formula & symmetry & method & CIELAB lightness L* & colour parameter a* & b* coordinate in CIELAB colour space & chroma C* \\
\hline
monoclinic Zn2Ag2Mg & C2/m, No. 12 & r²SCAN & 88 & -1 & -2 & 2 \\
rhombohedral Zr3HfSb4 & R3, No. 146 & r²SCAN & 74 & -1 & 2 & 2 \\
orthorhombic In5AgCa2 & Cmcm, No. 63 & r²SCAN & 84 & 1 & -2 & 2 \\
orthorhombic Ag3CaGe2 & Immm, No. 71 & r²SCAN & 72 & 1 & -4 & 4 \\
MgZr12Al3 & P4/mmm & r²SCAN & 80 & -2 & 2 & 3 \\
Ti2Fe2Rh2InAl & P-4m2 & r²SCAN & 76 & -1 & -4 & 4 \\
orthorhombic Cu4Ca3Si4 & Immm, No. 71 & r²SCAN & 68 & 1 & -5 & 5 \\
Sc2Ni2Rh4P & I4/mmm & r²SCAN & 81 & 0.00 & 9 & 9 \\
Nd3Te4 & I-43d & r2SCAN+rVV10 & 67 & -6 & -4 & 7 \\
monoclinic AuLa4C & C2/c, No. 15 & r²SCAN & 78 & -1 & 3 & 3 \\
orthorhombic Al9Cu2Ca3 & Immm, No. 71 & r²SCAN & 81 & 3 & -2 & 3 \\
monoclinic RuNbTa3 & C2/m, No. 12 & r²SCAN & 82 & 0.00 & 4 & 4 \\
orthorhombic Ag3Te2S & Cmcm, No. 63 & r2SCAN+rVV10 & 59 & -5 & 5 & 8 \\
rhombohedral Ni3Gd & R-3m, No. 166 & r²SCAN & 82 & 0.00 & 4 & 4 \\
hexagonal Mg6Sc2Y & P6/mmm, No. 191 & r²SCAN & 84 & 0.00 & 10 & 10 \\
rhombohedral Al6Ga12Mg & R-3m, No. 166 & r²SCAN & 94 & 0.00 & 1 & 1 \\